Calculated properties

Q: What does r2SCAN give for C4FeK2O4 (Fddd, #70)?
A: The m*_DOS (electrons) is 7.8 m_0, the electron effective density of states (Nc) at room temperature is 5.5e+20 per cm³, the spacing of the two lowest CBs is 0.00 eV, the hole effective mass m_p* is 12 m_0, the hole DOS effective mass is 13 m_0 and the effective density of states in the valence band at room temperature is 1.2e+21 per cm³.

Q: What does r2SCAN give for Bi2InO6Y (P21/c, #14)?
A: The m*_DOS (electrons) is 1.2 m_0, the electron effective density of states (Nc) at room temperature is 3.3e+19 per cm³, the spacing of the two lowest CBs is 0.60 eV, the hole effective mass m_p* is 3.4 m_0, the hole DOS effective mass is 6.6 m_0 and the effective density of states in the valence band at room temperature is 4.2e+20 per cm³.

Q: What does r2SCAN give for HgLiO4P (P-421m, #113)?
A: The m*_DOS (electrons) is 0.44 m_0, the electron effective density of states (Nc) at room temperature is 7.4e+18 per cm³, the spacing of the two lowest CBs is 1.28 eV, the hole effective mass m_p* is 1.8 m_0, the hole DOS effective mass is 8.0 m_0 and the effective density of states in the valence band at room temperature is 5.6e+20 per cm³.

Q: What does r²SCAN+rVV10 give for Br6CaGeRb2 (Fm-3m, #225)?
A: The m*_DOS (electrons) is 1.2 m_0, the electron effective density of states (Nc) at room temperature is 3.2e+19 per cm³, the spacing of the two lowest CBs is 0.47 eV, the hole effective mass m_p* is 1.5 m_0, the hole DOS effective mass is 4.1 m_0 and the effective density of states in the valence band at room temperature is 2.1e+20 per cm³.

Q: What does r²SCAN+U+rVV10 give for Br6MnNaNp (P-31c, #163)?
A: The m*_DOS (electrons) is 23 m_0, the electron effective density of states (Nc) at room temperature is 2.8e+21 per cm³, the energy separation to the next conduction band of the same spin is 0.00 eV, the hole effective mass m_p* is 46 m_0, the hole DOS effective mass is 14 m_0 and the effective density of states in the valence band at room temperature is 1.3e+21 per cm³.

Task: estimate the r2SCAN result for B2CdHfO6 (R-3, #148).
Answer: m*_DOS (electrons) 0.59 m_0, electron effective density of states (Nc) at room temperature 1.1e+19 per cm³, spacing of the two lowest CBs 1.39 eV, hole effective mass m_p* 1.3 m_0, hole DOS effective mass 3.0 m_0 and effective density of states in the valence band at room temperature 1.3e+20 per cm³

Task: estimate the r2SCAN result for LiCdPO4 (Pna21).
Answer: m*_DOS (electrons) 0.47 m_0, electron effective density of states (Nc) at room temperature 8e+18 per cm³, spacing of the two lowest CBs 1.32 eV, hole effective mass m_p* 3.3 m_0, hole DOS effective mass 7.7 m_0 and effective density of states in the valence band at room temperature 5.4e+20 per cm³

Task: estimate the r²SCAN+rVV10 result for La6S12U (R-3, #148).
Answer: m*_DOS (electrons) 21 m_0, electron effective density of states (Nc) at room temperature 2.4e+21 per cm³, spacing of the two lowest CBs 0.33 eV, hole effective mass m_p* 4.9 m_0, hole DOS effective mass 11 m_0 and effective density of states in the valence band at room temperature 9.8e+20 per cm³